formula	space group	method	result
La<sub>6</sub>N<sub>3</sub>S<sub>4</sub>Br	Pnma, orthorhombic	DFT (r2SCAN)	volume of the conventional unit cell (56 atoms) 1342 Å³
tantalum tin selenide TaSnSe<sub>2</sub>	P-6m2, hexagonal	MACE-MPA-0 (machine-learned potential)	volume of the conventional unit cell 96.48 Å³; number of formula units Z 1
VCu<sub>2</sub> intermetallic	Immm, orthorhombic	PET-OMat-S (machine-learned potential)	volume of the conventional unit cell 73.44 Å³; number of atoms in the cell 6; volume per atom 12.24 Å³
erbium chloride ErCl<sub>3</sub>	C2/m, monoclinic	r2SCAN+D3	volume of the conventional unit cell (16 atoms) 470.7 Å³
Y2Sc4AlGaN8	P1	DFT (r2SCAN)	volume of the conventional unit cell 188.6 Å³; number of atoms in the cell 16; volume per atom 11.79 Å³
CuGe<sub>2</sub>As<sub>3</sub>	Cc, monoclinic	DFT (r2SCAN)	volume of the conventional unit cell (Z = 4) 527.8 Å³; volume per atom 21.99 Å³
molybdenum ruthenium aluminum boride Mo<sub>3</sub>RuAl<sub>5</sub>B<sub>3</sub>	Cmcm, orthorhombic	DFT (r2SCAN)	volume of the conventional unit cell 581.3 Å³; number of formula units Z 4; volume per atom 12.11 Å³
Y2ZnIn	I4/mmm	PET-OMat-S (machine-learned potential)	volume of the conventional unit cell (Z = 2) 198.9 Å³
BaAuZnSn<sub>2</sub> intermetallic	I-4m2, tetragonal	DFT (r2SCAN)	volume of the conventional unit cell 262.8 Å³; number of formula units Z 2
Nb<sub>5</sub>W<sub>2</sub> intermetallic	I4/mmm, tetragonal	DFT (r2SCAN)	volume of the conventional unit cell (Z = 2) 242.1 Å³; volume per atom 17.29 Å³
Hf<sub>4</sub>IrAu intermetallic	P4/mmm, tetragonal	PET-OMat-S (machine-learned potential)	volume of the conventional unit cell 118.5 Å³; number of formula units Z 1; volume per atom 19.76 Å³
BaSr2SnO	P4/mmm	MACE-MPA-0+D3(BJ) (machine-learned potential)	volume of the conventional unit cell (Z = 1) 143.3 Å³